DFT results

| Crystal | Symmetry | Method | Remark | Result |
|---|---|---|---|---|
| Li4Ti5O12 | C2/c | Boltzmann equation in r2SCAN+U | - | ratio of the best direction's lattice thermal conductivity to the worst's at 300 K by the Boltzmann equation in r2SCAN+U 1.44; lattice thermal conductivity in its worst direction at 300 K by the Boltzmann equation in r2SCAN+U 2.52 W/(m K); mean width of the phonons, as a share of their frequency, in r2SCAN+U at 300 K 5.0 %; mean lattice thermal conductivity at 300 K by the Boltzmann equation in r2SCAN+U 3.14 W/(m K) |
| lithium chromium vanadium oxide (Li5Cr2V3O10) | P-1 | Boltzmann equation in r2SCAN+U | without scattering by spins | ratio of the best direction's lattice thermal conductivity to the worst's at 300 K by the Boltzmann equation in r2SCAN+U 1.15; lattice thermal conductivity in its worst direction at 300 K by the Boltzmann equation in r2SCAN+U 7.91 W/(m K); mean lattice thermal conductivity in r2SCAN+U at 300 K 8.67 W/(m K) |